compound & system & theory & remark & result \\
\hline
Fm-3m NbC(100) on I-42d CuGaSe2(110) & - & r²SCAN+rVV10 with HSE06 band edges & this method failed a lab check: a barrier's change between two metals on one substrate & barrier height Φ$_{Bn}$ 0.73 eV; barrier height Φ$_{Bp}$ 0.63 eV \\
Zn in place of Ga at the interface of NiAl(001) on GaAs(001) & 1.56×10¹⁴ per cm² & r²SCAN & a nearly equal site gives another shift; a lone dopant may differ; an idealized interface; this method failed its lab check on Si and Ge & electron Schottky barrier height 0.50 eV; Schottky barrier height for holes 0.46 eV \\
Im$\bar{3}$m Na(100)/Fm$\bar{3}$m CaO(100) interface & - & r²SCAN+rVV10 with HSE06 band edges & this method failed a lab check: a barrier's change between two metals on one substrate & barrier height Φ$_{Bn}$ 1.63 eV; barrier height Φ$_{Bp}$ 3.68 eV \\
P2$_1$/c Co$_2$Al$_9$(001)/P2$_1$3 FeSi(100) interface & - & r²SCAN+rVV10 with HSE06 band edges & this method failed a lab check: a barrier's change between two metals on one substrate & barrier height Φ$_{Bn}$ 0.80 eV; barrier height Φ$_{Bp}$ 0.66 eV \\
Pbcn W$_2$C(111)/I$\bar{4}$2d SiO$_2$(001) interface & - & r²SCAN+rVV10 with HSE06 band edges & this method failed a lab check: a barrier's change between two metals on one substrate & barrier height Φ$_{Bn}$ 3.22 eV; barrier height Φ$_{Bp}$ 4.61 eV \\
P6$_4$22 TaSi$_2$(0001)/P$\bar{1}$ In$_4$Sn$_3$O$_{12}$(001) interface & - & r²SCAN+rVV10 with HSE06 band edges & this method failed a lab check: a barrier's change between two metals on one substrate & barrier height Φ$_{Bn}$ -0.45 eV; barrier height Φ$_{Bp}$ 3.23 eV \\
a-Mg$_{0.7}$Hf$_{0.3}$O$_{1.3}$/SiGe interface & - & r²SCAN with hybrid band edges & a learned potential made the glass; this method failed its lab check & CBO (Mg$_{0.7}$Hf$_{0.3}$O$_{1.3}$ relative to SiGe) 1.833 eV; VBO (barrier for holes) 3.284 eV \\
Co$_2$Si/ZnSe(001) interface & - & r²SCAN with HSE06 band edges & this method failed a lab check: a barrier's change between two contacts on one III–V crystal; this method failed a lab check: a barrier's change between two nitrides or other such compounds on Si or Ge & barrier height Φ$_{Bn}$ 1.43 eV; barrier height Φ$_{Bp}$ 0.861 eV \\
Fm$\bar{3}$m VH$_2$(110)/I$\bar{4}$2d ZnGeAs$_2$(101) interface & - & r²SCAN+rVV10 with HSE06 band edges & this method failed a lab check: a barrier's change between two metals on one substrate & barrier height Φ$_{Bn}$ 0.844 eV; barrier height Φ$_{Bp}$ 0.178 eV \\
GdSi2 on Si(001), with segregated Se & - & r²SCAN with HSE06 band edges & this method failed its lab check; 4f levels left out & barrier height Φ$_{Bn}$ 0.56 eV; barrier height Φ$_{Bp}$ 0.56 eV \\
P4/mmm TaRu(111) on P-3m1 Rb2PtC2(10-10) & - & r²SCAN+rVV10 with HSE06 band edges & this method failed a lab check: a barrier's change between two metals on one substrate & barrier height Φ$_{Bn}$ -0.07 eV; barrier height Φ$_{Bp}$ 1.56 eV \\